Calculated properties

In4P3Bi (Amm2, no. 38)
functional: PET-MAD-S 1.6 (machine-learned potential)
conventional cell volume: 456.6 Å³
number of atoms in the cell: 16

Cd3Nb2SbP3 (R3m, no. 160)
functional: GGA-PBEsol
unit cell volume (hexagonal axes): 616.2 Å³
number of formula units Z: 3

EuScO3 (Pnma)
functional: r²SCAN
unit cell volume (20 atoms): 252.6 Å³

Ni4MnSc (F-43m, no. 216)
functional: r2SCAN+rVV10
cell volume V (24 atoms): 301.5 Å³

In3LuBa2O8 (Pmc21, no. 26)
functional: r²SCAN
cell volume V: 402.1 Å³
number of formula units Z: 2
volume per atom: 14.36 Å³

Al3InSb4 (R3m, no. 160)
functional: PET-OMat-S (machine-learned potential)
conventional cell volume (hexagonal axes, 24 atoms): 761.1 Å³

NaAsTe2 (R-3m)
functional: r2SCAN+rVV10
volume of the conventional unit cell (hexagonal axes, Z = 3): 337.8 Å³

Ti2GeSiO8 (I-4)
functional: r²SCAN
cell volume V: 220.5 Å³
number of formula units Z: 2

In3Au2 (P-3m1, no. 164)
functional: HSE
volume of the unit cell: 116.6 Å³
number of atoms in the cell: 5
volume per atom: 23.31 Å³

PbSnP2 (P3m1)
functional: LDA
unit-cell volume: 118.0 Å³
number of atoms in the cell: 4

WCrO4 (Pc, no. 7)
functional: r2SCAN+U
unit cell volume (12 atoms): 127.4 Å³
volume per atom: 10.62 Å³

SrAu3Ni2 (P6/mmm)
functional: AM05
unit-cell volume (Z = 1): 107.5 Å³